DFT results

## LiLuCuAl in F-43m, #216
r2SCAN results
energy above hull: 18 meV/atom
cohesive energy: 3.70 eV/atom
states at Fermi level: 0.11 per eV per atom
unenhanced Sommerfeld coefficient: 1.04 mJ/(mol K²)
density: 7.02 g/cm³

## KCe₂S₄ in Fd-3m, #227
r2SCAN+rVV10 results
energy above hull: 97 meV/atom
cohesive energy: 5.16 eV/atom
states at Fermi level: 1.58 per eV per atom
unenhanced Sommerfeld coefficient: 26.11 mJ/(mol K²)
density: 3.44 g/cm³

## Y6Sn2BiSe3 in C2/m
r2SCAN+rVV10 results
energy above hull: 32 meV/atom
cohesive energy: 5.15 eV/atom
states at Fermi level: 0.22 per eV per atom
unenhanced Sommerfeld coefficient: 6.2 mJ/(mol K²)
density: 6.20 g/cm³
formation energy with spin-orbit coupling: -1.513 eV/atom

## NiCu₁₄Au in Amm2, #38
r2SCAN results
energy above hull: 27 meV/atom
cohesive energy: 3.90 eV/atom
states at Fermi level: 0.33 per eV per atom
unenhanced Sommerfeld coefficient: 12.5 mJ/(mol K²)
density: 10.07 g/cm³
formation energy with spin-orbit coupling: 0.012 eV/atom